Compound  Space group  lab value  Functional  Remark  Formation energy [eV/atom]
WRuSi2  No. 187  -  BEEF-vdW  -  -0.21
ZnScAlS4  No. 74  -  r2SCAN  -  -1.49
LiNbO3-type ZnGeO3  No. 161  -  r2SCAN  -  -1.69
TiNb2Au9  No. 164  -  TM  doubtful: it includes the strain energy of another functional's geometry  0.16
La2Pd2Cu15  R-3m  -  r2SCAN  -  -0.17
Y3AgAu2Cu3In3  No. 44  -  r2SCAN  -  -0.50
La6FeNi2  No. 14  -  r2SCAN  -  -0.01
quaternary Heusler CrFeCoGe  No. 216  -  LDA  -  -0.12
Hf4FeC3P2  No. 11  -  r2SCAN  -  -0.98
PbSO3  Pnma  formation enthalpy -657 kJ/mol (298.15 K)  r2SCAN  -  -1.40
CrV4Se8  No. 216  -  r2SCAN  -  -0.87
AgCO3  No. 167  -  PBEsol  -  -0.89
Hf4Fe4Ge7  No. 139  -  r2SCAN  -  -0.43
LaPd2Cu  No. 166  -  r2SCAN  -  -0.59
LaFe2Ga  P63/mmc  -  LDA  doubtful  -0.22
CoRu5Ga6  No. 71  -  r2SCAN  -  -0.30
MgBeSe2  No. 33  -  r2SCAN  -  -1.17
Zn6SeTe5  No. 146  -  vdW-DF3-opt2  -  -0.47
SbRhF6  No. 148  -  N12  doubtful: it includes the strain energy of another functional's geometry  -1.99
Ba2CaAl  No. 44  -  r2SCAN  -  -0.07
Sr2BiMnS5  No. 36  -  r2SCAN  -  -1.43
CuAu-ordered CuAlSe2  P-4m2  -  rev-vdW-DF2  -  -0.54
Ba4Ag  No. 125  -  r2SCAN  -  -0.05
Cu4TaO4  No. 1  -  r2SCAN  -  -1.40